Pd5CuCd4 [P4/mmm, No. 123]; SOGGA; density of electronic states g(E) within roughly 0.2 eV on either side of the Fermi level: 0.272 states/eV per atom